DFT results

| compound | symmetry | system | theory | remark | result | lab value |
|---|---|---|---|---|---|---|
| tetragonal Al2CuPt2CoTi2 | P-4m2 | - | PET-OMat-S (machine-learned potential) | not the ground state | softest optical mode frequency at q = 0 (negative if unstable) 42.03 cm^-1 | - |
| rhombohedral Sc4Al3N7 (scandium aluminum nitride) | R3m | - | DFT-r2SCAN | - | softest optical mode frequency at q = 0 (negative if unstable) 100.1 cm^-1 | - |
| NiCo2Sn2 | P-6m2 | - | DFT-r2SCAN | not the ground state | softest optical mode frequency at q = 0 (negative if unstable) 57.27 cm^-1 | - |
| monoclinic CsKAgSb (cesium potassium silver antimonide) | P21/m | - | MACE-MPA-0 (machine-learned potential) | - | softest optical mode frequency at q = 0 (negative if unstable) 38.55 cm^-1 | - |
| monoclinic CdSbO2F | P21/m | +1% (100) biaxial strain, out-of-plane dimension fixed | SevenNet-l3i5+D3(BJ) (machine-learned potential) | - | softest optical mode frequency at q = 0 (negative if unstable) -59.46 cm^-1 | - |
| hexagonal ordered Mg0.5Zn0.5O | P-6m2 | - | DFT-PBEsol | - | softest optical mode frequency at q = 0 (negative if unstable) 197.2 cm^-1; directionally averaged lattice thermal conductivity κL at 300 K 27.87 W m⁻¹ K⁻¹; basal-plane (⊥ c) lattice thermal conductivity at T = 300 K 22.69 W m⁻¹ K⁻¹; κph ∥ c at 300 K 38.22 W m⁻¹ K⁻¹; directionally averaged lattice thermal conductivity at 300 K without isotope scattering 28.92 W m⁻¹ K⁻¹ | - |
| θ-Al2O3 | - | [100] axis strained uniaxially by +1.6% | DFT-PBEsol | - | softest optical mode frequency at q = 0 (negative if unstable) 184.2 cm^-1; directionally averaged lattice thermal conductivity κL at 300 K 35.33 W m⁻¹ K⁻¹; directionally averaged lattice thermal conductivity at 300 K without isotope scattering 35.39 W m⁻¹ K⁻¹ | unstrained Al2O3 (phase not stated): thermal conductivity = 40 W/(m K) (single crystal, 300 K) |
| cubic Mg3PCl3 | Pm-3m | - | DFT (LDA) | - | softest optical mode frequency at q = 0 (negative if unstable) 86.45 cm^-1 | - |
| B4NAs2Sb | I-42m | at 0.5 GPa | DFT-r2SCAN | - | softest optical mode frequency at q = 0 (negative if unstable) 193.2 cm^-1 | - |
| monoclinic Sb4Al4P3As5 | Cm | - | MACE-MPA-0 (machine-learned potential) | - | softest optical mode frequency at q = 0 (negative if unstable) 14.34 cm^-1 | - |
| CrFe4Pd | F-43m | - | DFT-HSE06 | - | softest optical mode frequency at q = 0 (negative if unstable) -254.4 cm^-1 | - |
| rhombohedral Sc-Pt-Pd-Zn compound Sc4PtPd2Zn | R-3m | - | DFT-HSE06 | - | softest optical mode frequency at q = 0 (negative if unstable) 56.20 cm^-1 | - |